Simulation summary

Calculations on Ca2MgSi3N6 (space group P1) (wavelength: 1064) with at 1064 nm, PBE carried to HSE06's gap by Miller's rule yield a largest effective nonlinear optical coefficient d_eff under phase matching at 1064 nm of 0.00 pm/V, a d_eff²/n³ for phase-matched SHG at 1064 nm of 0.00 pm²/V², a d_powder(1064 nm) of 2.19 pm/V and a maximum second-order NLO coefficient d with the second harmonic co-polarized with the 1064 nm pump of 3.35 pm/V. With at 1064 nm, PBE carried to HSE06's gap by Miller's rule, we obtain for Ca2BeSi3N6 (space group P1) (wavelength: 1064) a largest effective nonlinear optical coefficient d_eff under phase matching at 1064 nm of 1.96 pm/V, a d_eff²/n³ for phase-matched SHG at 1064 nm of 0.405 pm²/V², a d_powder(1064 nm) of 1.95 pm/V and a maximum second-order NLO coefficient d with the second harmonic co-polarized with the 1064 nm pump of 3.10 pm/V.